First-principles data

HSE06 gives LaNdS2F2 (P4mm) (remark: 4f levels left out) a calculated band gap of 2.28 eV.

LDA predicts that Pb2SiS4 (Ama2) has a calculated band gap of 1.59 eV.